Formula & Symmetry & Functional & Remark & min. optical phonon freq. at Γ (imag. as negative) [cm⁻¹] \\
\hline
GaFeMg & #107 & PBEsol & not the ground state & 188.9 \\
Pt5InP & P4/mmm & HSE06 & - & 57.47 \\